First-principles data

| Formula | Symmetry | Theory | Cross-section at the first peak of the N K edge by the Bethe-Salpeter equation [Mb] |
|---|---|---|---|
| NH3OF4 | R3 | the Bethe-Salpeter equation for an X-ray absorption spectrum (on r2SCAN's bands) | 17.715 |